1. Ba2Eu2BiSbO (space group I4mm): r2SCAN+rVV10 nearest-neighbour bond length d(Eu–O) 2.50 Å, nearest-neighbour bond length d(Ba–O) 2.92 Å, nearest-neighbour bond length d(Eu–Sb) 3.39 Å, nearest-neighbour bond length d(Eu–Bi) 3.44 Å